Q: What does GFN1-xTB (tight binding) give for Mo3WSe12 (P4)?
A: The unit cell volume is 424.2 Å³, the number of atoms in the cell is 16 and the volume per atom is 26.51 Å³.

Task: estimate the r2SCAN result for Cu1 La1 Sn1 (#194).
Answer: unit cell volume (6 atoms) 151.0 Å³

Task: estimate the r2SCAN result for Cd1 Mg1 O4 Sn2 (#65).
Answer: unit cell volume 224.9 Å³, number of formula units Z 2 and volume per atom 14.05 Å³

Q: What does r²SCAN+rVV10 give for As6 In5 La1 Sr2 (#156)?
A: The volume of the conventional unit cell (Z = 1) is 398.3 Å³.